| Compound | Symmetry | System | Functional | Remark | Result | measured |
|---|---|---|---|---|---|---|
| Sn2Sc2Y2C | I4/mmm | - | r²SCAN | - | bulk elastic modulus 80 GPa | - |
| Ga3ZnON3 | P1 | Vac_Ga, position 1a, x/a = 0.5, y/b = 0.0, z/c = 0.51 | HSE06 | further charges may be stable | ε(3+/+) − Ev 0.95 eV; Ec − ε(3+/+) 1.66 eV; ε(+/-) − Ev 1.54 eV; Ec − ε(+/-) 1.07 eV; ε(-/2-) − Ev 2.03 eV; Ec − ε(-/2-) 0.58 eV | - |
| SnIn2O4 | Fd-3m | - | r²SCAN | - | cell volume per atom 14.8 A^3/atom | - |
| Sn2ZnF6 | P21/c | T = 300 K | r²SCAN | - | lattice thermal conductivity along the a axis 1.2 W/mK; lattice thermal conductivity along [010] 0.69 W/mK; lattice thermal conductivity along [001] 0.71 W/mK | - |
| CaSiF6 | Fm-3m | - | r2SCAN shifted to the HSE06 gap | - | static index of refraction (electronic only) 1.33; high-frequency dielectric constant 1.76; index of refraction n for 589 nm light 1.33; Abbe number 130; direct absorption onset at α = 1 μm⁻¹ 10.59 eV; theoretical onset energy in excess of the band gap Eg 0.87 eV | - |
| alpha-Bi2Mg3 | - | O_Bi | HSE06 | - | ε(+/0) − Ev 0.24 eV; Ec − ε(+/0) 0.00 eV | - |
| cubic Mg2Ge | - | crystal structure from r2SCAN with D4 dispersion | r²SCAN | - | high-frequency dielectric constant 12.9 | electronic permittivity = 13.9 |
| rhombohedral AgBiSe2 | R-3m | - | HSE06 + SOC | - | undoped conductivity σ divided by scattering time τ at 300 K 0.0017 ×10¹⁸ per Ω m s; undoped conductivity σ divided by scattering time τ at 600 K 0.23 ×10¹⁸ per Ω m s; undoped conductivity σ divided by scattering time τ at 900 K 1.6 ×10¹⁸ per Ω m s | - |